Simulation summary

Compound, Space group, Case, Functional, Remark, Result
Li₂BeCl₄, Pnma, -, HSE06, -, computed Eg^dir 7.82 eV; computed fundamental gap including spin–orbit effects 7.81 eV
K₂SbAsF₁₀, P1, -, HSE06, -, computed Eg^dir 5.34 eV; computed fundamental gap including spin–orbit effects 5.01 eV
RbTlZrBr₆, P3̄1c, -, r2SCAN+rVV10, -, computed Eg^dir 3.09 eV; computed fundamental gap including spin–orbit effects 2.96 eV
NaNiH3, Pm-3m, -, r²SCAN, -, computed Eg^dir 1.55 eV
Na₃PaCl₇, Cm, -, HSE06, -, computed Eg^dir 3.28 eV
Sr₃BiP, P2₁/c, -, HSE06, -, computed Eg^dir 0.99 eV; computed fundamental gap including spin–orbit effects 0.64 eV; computed SOC-corrected minimum direct gap 0.77 eV
Tm₃InS₆, Pnnm, -, HSE06, 4f levels left out, computed Eg^dir 1.85 eV
Hf₂VN₄, C2/m, -, r²SCAN, -, computed Eg^dir 0.27 eV
vanadium oxydifluoride (VOF₂), Cc, -, HSE06, -, computed Eg^dir 3.73 eV
Tl3Sc2PuS6, C2/m, -, HSE06, -, computed Eg^dir 1.83 eV
La₇RuCl₁₂, R3̄, -, HSE06, -, computed Eg^dir 0.39 eV
YInW2N6, P21/c, no spin, r²SCAN, -, computed Eg^dir 2.29 eV